crystal  space group  theory  remark  intrinsic a-axis conductivity per unit relaxation time (σa/τ) at T = 300 K [×10¹⁸ per Ω m s]  intrinsic a-axis conductivity per unit relaxation time (σa/τ) at T = 600 K [×10¹⁸ per Ω m s]  intrinsic a-axis conductivity per unit relaxation time (σa/τ) at T = 900 K [×10¹⁸ per Ω m s]  intrinsic electrical conductivity in the b direction divided by the relaxation time at 900 K [×10¹⁸ per Ω m s]
AgCuS  Cmcm  r2SCAN with spin–orbit coupling  The undoped crystal's own electrons and holes change the coefficient by 10 μV/K or more up to 10¹⁹ per cm³ at 600 K and up to 10²⁰ at 900 K, and the second set's often at heavier doping and lower temperature too. Those values, of which some even have their sign reversed, hang on the gap, and on giving electrons and holes the same relaxation time. r2SCAN usually makes a gap too narrow. HSE06 gives these bands a gap of 1.04 eV  0.0013  0.20  1.5  0.86